InPdTi in P6_3/mmc, neutral Pd_Ti, pure-element reservoirs, 36-atom supercell; DFT (PBEsol); formation energy -0.05 eV